Calculated properties

1. Y₂Pd₆Sb₃ (space group P6̄2m): r2SCAN electronic density of states at the Fermi level N(EF) 0.41 per eV per atom
2. Ce2CI2 (space group R-3m): r²SCAN+rVV10 heat of formation -1.06 eV/atom
3. Mg₂GeSiP₄ (space group I4̄), in the Mg₂SnSiP₄ lattice: HSE06 ⟨dNN⟩ 2.378 Å, average distance from the Ge site to its 4 nearest neighbors 2.378 Å
4. KCaCdBr5 (space group C2/c): r²SCAN+rVV10 average partial charge on potassium by Bader partitioning 0.87 e, average partial charge on calcium by Bader partitioning 1.57 e, average partial charge on cadmium by Bader partitioning 1.04 e, average partial charge on bromine by Bader partitioning -0.69 e